DFT results

At the r2SCAN level, ordered CdSe0.8Te0.2 in I4/mmm shows a ρ of 6.924 g/cc, a ⟨dNN⟩ of 2.814 Å, a lattice constant a of 4.084 Å, a cell length c of 28.92 Å and a mean Cd-site bond distance (CN = 6) of 2.890 Å. At the r2SCAN level, InAgCa2 in Pmma shows a ρ of 4.72 g/cc, a decomposition energy ΔEd (compound minus competing phases) of 17 meV/atom, an energy of cohesion of 2.79 eV/atom and a density of states at the Fermi level of 0.57 per eV per atom. According to r2SCAN, Mg2CuF6 in Cmce has a ρ of 3.92 g/cc. According to r2SCAN, CaMn2O5 in Pmmn (remark: not the ground state) has a ρ of 4.580 g/cc, a ⟨dNN⟩ of 1.890 Å, a lattice constant a of 3.729 Å, a length of lattice vector b of 11.61 Å, a cell length c of 3.852 Å and an average distance from the Mn site to its first coordination shell of 1.751 Å. According to r2SCAN, Cu2ZnSiTe2S2 in Fmm2 has a ρ of 5.09 g/cc and an energy of cohesion of 3.43 eV/atom. According to r2SCAN, Cu2CaP2 in I4/mmm has a ρ of 4.90 g/cc. According to r2SCAN, CuLa2LiO2Te2 in P-4m2 has a ρ of 6.31 g/cc, a decomposition energy ΔEd (compound minus competing phases) of 0 meV/atom and an energy of cohesion of 5.25 eV/atom. At the r2SCAN level, melt-quenched amorphous Fe0.68Cr0.09B0.23 (remark: a learned potential made the glass) shows a mass density of 7.18 g/cc. At the r²SCAN+rVV10 level, Ba5In4Te4S7 in Imm2 shows a ρ of 4.94 g/cc, a decomposition energy ΔEd (compound minus competing phases) of 1 meV/atom and an energy of cohesion of 4.23 eV/atom. According to r2SCAN, YbB2 (ytterbium diboride) in P6/mmm has a ρ of 9.32 g/cc, a decomposition energy ΔEd (compound minus competing phases) of 16 meV/atom, an energy of cohesion of 5.30 eV/atom and a density of states at the Fermi level of 1.57 per eV per atom. Experimentally, it has a density of 9.47 g/cm³ (hexagonal, theoretical density). At the r²SCAN+rVV10 level, VCd28Li3Se32 in R3 shows a ρ of 5.37 g/cc, a decomposition energy ΔEd (compound minus competing phases) of 30 meV/atom and an energy of cohesion of 2.83 eV/atom. At the r2SCAN level, melt-quenched amorphous Zr0.68Pt0.05Si0.08P0.19 (remark: a learned potential made the glass) shows a mass density of 6.65 g/cc. At the r2SCAN level, SrTaCu2As3 in Cmce shows a ρ of 6.53 g/cc, a decomposition energy ΔEd (compound minus competing phases) of 89 meV/atom, an energy of cohesion of 4.28 eV/atom and a density of states at the Fermi level of 0.20 per eV per atom. According to r²SCAN+rVV10, TaCuAg2Se4 in P-42m has a ρ of 6.08 g/cc, a decomposition energy ΔEd (compound minus competing phases) of 8 meV/atom and an energy of cohesion of 4.18 eV/atom. According to r2SCAN, AuRh3La2Sb4 in P-4m2 has a ρ of 9.41 g/cc. At the r2SCAN level, melt-quenched amorphous Co–Ti (50 at.% Co and 50 at.% Ti) (remark: a learned potential made the glass) shows a mass density of 6.64 g/cc. According to a learned potential, glassy Mg0.36Si0.32Al0.22Ti0.1O1.53 has a mass density of 2.789 g/cc, a total atomic number density of 80.284 atoms/nm³ and a cation coordination number (average) of 4.507. At the r2SCAN level, AuBSe2 in I-42d shows a ρ of 7.995 g/cc, a ⟨dNN⟩ of 2.222 Å, a lattice constant a of 5.641 Å, a cell length c of 9.548 Å and a mean Au-site bond distance (CN = 4) of 2.600 Å. At the r²SCAN+rVV10 level, GaLuO3 in P6_3cm shows a ρ of 8.31 g/cc, a decomposition energy ΔEd (compound minus competing phases) of 13 meV/atom and an energy of cohesion of 6.29 eV/atom. When GaLuO3 (phase not stated) is measured, the density is 8.8 g/cm³. At the r²SCAN+rVV10 level, K4Ba3Bi7O21 in R-3m shows a ρ of 7.35 g/cc, a decomposition energy ΔEd (compound minus competing phases) of 0 meV/atom, an energy of cohesion of 4.19 eV/atom and a density of states at the Fermi level of 0.06 per eV per atom. According to r²SCAN+rVV10, glassy (SiO₂)₀.₆₆(MgO)₀.₂(GeO₂)₀.₁₄ (remark: a learned potential made the glass; the cells have voids) has a mass density of 2.63 g/cc. At the r2SCAN level, ordered Cd0.2Zn0.8Te in P3m1 shows a ρ of 5.63 g/cc, a decomposition energy ΔEd (compound minus competing phases) of 19 meV/atom and an energy of cohesion of 2.38 eV/atom. According to r²SCAN+rVV10, Mg3VN2Se2 in Pc has a ρ of 3.99 g/cc, a decomposition energy ΔEd (compound minus competing phases) of 82 meV/atom, an energy of cohesion of 4.46 eV/atom and a density of states at the Fermi level of 0.14 per eV per atom. At the r2SCAN level, RhMo5Nb6 in Immm shows a ρ of 9.54 g/cc, a decomposition energy ΔEd (compound minus competing phases) of -11 meV/atom, an energy of cohesion of 6.22 eV/atom and a density of states at the Fermi level of 0.55 per eV per atom. At the r2SCAN level, RuW2C in P-3m1 shows a ρ of 15.67 g/cc, a decomposition energy ΔEd (compound minus competing phases) of 142 meV/atom, an energy of cohesion of 7.43 eV/atom and a density of states at the Fermi level of 0.49 per eV per atom. According to r2SCAN, AgSiF5 in C2/c has a ρ of 4.23 g/cc. At the r2SCAN level, Be2ZnSi3N6 in Pm shows a ρ of 3.88 g/cc, a decomposition energy ΔEd (compound minus competing phases) of 79 meV/atom and an energy of cohesion of 5.49 eV/atom. At the r²SCAN+rVV10 level, Cu2CoGeAs3 in C2/m shows a ρ of 7.36 g/cc, a decomposition energy ΔEd (compound minus competing phases) of 113 meV/atom, an energy of cohesion of 3.85 eV/atom and a density of states at the Fermi level of 0.20 per eV per atom. At the r2SCAN level, LaFe4Si2 in I4/mmm shows a ρ of 6.82 g/cc, a decomposition energy ΔEd (compound minus competing phases) of 224 meV/atom, an energy of cohesion of 4.73 eV/atom and a density of states at the Fermi level of 0.37 per eV per atom. At the r²SCAN+U+rVV10 level, ferberite (iron(II) tungstate) shows a ρ of 7.54 g/cc and a decomposition energy ΔEd (compound minus competing phases) of -84 meV/atom. Measurements on it find a density of 7.45 g/cm³ (ferberite). At the r²SCAN+rVV10 level, 1T-vanadium diselenide in P-3m1 shows a ρ of 5.63 g/cc. At the HSE06 level, BiAgRbCs in P2_1/m shows a ρ of 5.181 g/cc, a ⟨dNN⟩ of 3.336 Å, a lattice constant a of 6.943 Å, a length of lattice vector b of 6.833 Å, a cell length c of 7.540 Å and a ∠(a, c) of the conventional cell of 106.4 °.